Computed values

rhombohedral CdAl4As4Se (space group R3m, no. 160) by GGA-PBEsol -> unit-cell volume (hexagonal axes) 711.3 Å³, number of atoms in the cell 30, volume per atom 23.71 Å³
tetragonal Fe3Ni intermetallic (space group P4/nmm, no. 129) by r²SCAN -> cell volume V 92.00 Å³, number of atoms in the cell 8